{"formula": "H3O2", "sg": "C2/c, monoclinic", "xc": "r²SCAN+rVV10", "distance between the nearest hydrogen and oxygen atoms [Å]": 0.98}
{"formula": "PbSnCl4", "sg": "P21/c", "xc": "r²SCAN+rVV10", "distance between the nearest tin and chlorine atoms [Å]": 2.82, "distance between the nearest lead and chlorine atoms [Å]": 2.88}
{"formula": "Ba2CuAl4Si3", "sg": "P-4m2", "xc": "r2SCAN", "distance between the nearest aluminum and silicon atoms [Å]": 2.56, "distance between the nearest copper and aluminum atoms [Å]": 2.56, "distance between the nearest barium and copper atoms [Å]": 3.41}
{"formula": "intermetallic Sr7Al4Sn9", "sg": "Fmm2, orthorhombic", "xc": "r2SCAN", "distance between the nearest aluminum and tin atoms [Å]": 2.58, "distance between the nearest strontium and tin atoms [Å]": 3.21}
{"formula": "lanthanum manganese boride (LaMnB4)", "sg": "Pbam, orthorhombic", "xc": "r2SCAN", "first-neighbor distance r(B–B) [Å]": 1.72, "distance between the nearest manganese and boron atoms [Å]": 2.31, "distance between the nearest lanthanum and boron atoms [Å]": 2.75}
{"formula": "C13H13AgN4O3S", "sg": "P-1, triclinic", "xc": "r²SCAN+rVV10", "distance between the nearest carbon and hydrogen atoms [Å]": 1.08, "distance between the nearest carbon and nitrogen atoms [Å]": 1.29, "first-neighbor distance r(C–C) [Å]": 1.38, "distance between the nearest oxygen and sulfur atoms [Å]": 1.46, "distance between the nearest silver and nitrogen atoms [Å]": 2.16}
{"formula": "CuCsCl2F", "sg": "I4/mmm, tetragonal", "xc": "r²SCAN+U+rVV10", "distance between the nearest copper and fluorine atoms [Å]": 1.82, "distance between the nearest copper and chlorine atoms [Å]": 2.27, "distance between the nearest cesium and chlorine atoms [Å]": 3.47}
{"formula": "rubidium cerium thorium sulfide (Rb2CeThS4)", "sg": "P2/m, monoclinic", "xc": "r²SCAN+rVV10", "distance between the nearest thorium and sulfur atoms [Å]": 2.82, "distance between the nearest cerium and sulfur atoms [Å]": 2.89, "distance between the nearest rubidium and sulfur atoms [Å]": 3.28}
{"formula": "SrCa2Ga", "sg": "Cmcm", "xc": "r2SCAN", "distance between the nearest calcium and gallium atoms [Å]": 3.07, "distance between the nearest strontium and gallium atoms [Å]": 3.30}
{"formula": "potassium hafnium bromide (K2HfBr6)", "sg": "P2_1/c, monoclinic", "xc": "r²SCAN+rVV10", "distance between the nearest hafnium and bromine atoms [Å]": 2.61, "distance between the nearest potassium and bromine atoms [Å]": 3.27}
{"formula": "ordered Hf0.5Zr0.5As", "sg": "P-3m1, trigonal", "xc": "r2SCAN", "distance between the nearest hafnium and arsenic atoms [Å]": 2.66, "distance between the nearest zirconium and arsenic atoms [Å]": 2.66}
{"formula": "Zn2P2O7", "sg": "C2, monoclinic", "xc": "r2SCAN", "distance between the nearest phosphorus and oxygen atoms [Å]": 1.50, "distance between the nearest zinc and oxygen atoms [Å]": 1.88}
{"formula": "intermetallic Ti5Fe3", "sg": "P4/mmm, tetragonal", "xc": "r2SCAN", "distance between the nearest titanium and iron atoms [Å]": 2.55}
{"formula": "RhO2H", "sg": "Pmn2_1, orthorhombic", "xc": "r2SCAN", "distance between the nearest oxygen and hydrogen atoms [Å]": 1.07, "distance between the nearest rhodium and oxygen atoms [Å]": 2.03}
{"formula": "Zr2B", "sg": "C2/m", "xc": "r2SCAN", "first-neighbor distance r(B–B) [Å]": 1.89, "distance between the nearest zirconium and boron atoms [Å]": 2.52}
{"formula": "La2ZnScS5", "sg": "Cmc21", "xc": "r2SCAN", "distance between the nearest zinc and sulfur atoms [Å]": 2.27, "distance between the nearest scandium and sulfur atoms [Å]": 2.57, "distance between the nearest lanthanum and sulfur atoms [Å]": 2.93}